r²SCAN+U gives Ca2NiWO6 (P21/c) a theoretical density of 6.05 g/cm3 and an E_compound − E_competing phases of -3 meV per atom.